Calculated properties

Compound  Space group  Method  Result
CePtBi  F-43m  GGA-PBE  conventional cell volume (12 atoms) 324.8 Å³
Cu3NiO6  P21  r2SCAN+U  cell volume (Z = 2) 186.6 Å³
orthorhombic MgCdInBi  Pmmm  r2SCAN+SOC  unit-cell volume (Z = 1) 102.7 Å³; volume per atom 25.68 Å³
trigonal Pb<sub>3</sub>ZnSi<sub>5</sub>O<sub>14</sub>  P321  r²SCAN  volume of the conventional unit cell (Z = 1) 292.3 Å³; volume per atom 12.71 Å³
cubic TaW<sub>2</sub>  Fd-3m  r²SCAN  volume of the unit cell (24 atoms) 415.9 Å³; volume per atom 17.33 Å³
SnS  P213  r²SCAN  unit cell volume 220.9 Å³; number of formula units Z 4; volume per atom 27.61 Å³
LiGdGe30Te24Se8  Cm  r2SCAN+rVV10  volume of the conventional unit cell (Z = 2) 3389 Å³
Ta2WCN2  Amm2  GGA-PBEsol  cell volume (Z = 2) 126.7 Å³; volume per atom 10.56 Å³